With HSE, we obtain for Ir2Ni (Immm, No. 71) a cell volume of 77.13 Å³ and a number of formula units Z of 2. Calculations on ScNi4Pb (Cmmm) with LDA yield a cell volume of 170.7 Å³ and a number of atoms in the cell of 12. With r²SCAN+rVV10, we obtain for TlAuCl2 (C2/m, No. 12) a cell volume (Z = 2) of 213.7 Å³. With PET-OMat-S (machine-learned potential), we obtain for MoCo (R-3m) a cell volume (hexagonal axes, 6 atoms) of 79.65 Å³. With GGA-PBEsol, we obtain for Ga3AlAs2N2 (Cmm2) a cell volume (16 atoms) of 259.0 Å³. Calculations on BiSbSe2Te (R3m, No. 160) with LDA yield a cell volume (hexagonal axes) of 422.5 Å³ and a number of atoms in the cell of 15. With GGA-PBE, we obtain for PtPb (P6/mmm) a cell volume (6 atoms) of 145.7 Å³. Calculations on Ca4MnO5 (R-3m, No. 166) with HSE yield a cell volume (hexagonal axes) of 394.8 Å³, a number of formula units Z of 3 and a volume per atom of 13.16 Å³. Calculations on Ta2MoO6 (P-31m, No. 162) with vdW-DF2 yield a cell volume (9 atoms) of 113.0 Å³. With r²SCAN, we obtain for epsilon-FeSi-type nickel monosilicide a cell volume (Z = 4) of 88.96 Å³. Calculations on CoPSe (P21/c) with PET-OMat-S (machine-learned potential) yield a cell volume (Z = 4) of 180.7 Å³. Calculations on Ni8AuInSn2 (P3m1, No. 156) with MACE-MPA-0 (machine-learned potential) yield a cell volume of 165.1 Å³ and a number of formula units Z of 1. Calculations on marcasite-type osmium diphosphide with r²SCAN yield a cell volume (6 atoms) of 88.92 Å³. Calculations on Mn4NBr5 (I41/a) with r²SCAN+U+rVV10 yield a cell volume (40 atoms) of 1029 Å³. With MACE-MPA-0 (machine-learned potential), we obtain for MgIn2O4 (I4/mmm) a cell volume of 169.6 Å³, a number of atoms in the cell of 14 and a volume per atom of 12.12 Å³. With PET-OMAD-S (machine-learned potential), we obtain for Y2VSbO8 (I-4m2, No. 119) a cell volume (Z = 2) of 332.8 Å³.